Mg6 S5 Se1 (No. 12), Cr substituting for Mg, 4i position, fractional coordinates 0.26, 0, 0.75 by r²SCAN with HSE06 band edges → (+/0) charge transition level above the VBM 1.93 eV, (+/0) charge transition level below the CBM 1.60 eV, (0/-) charge transition level above the VBM 3.06 eV, (0/-) charge transition level below the CBM 0.48 eV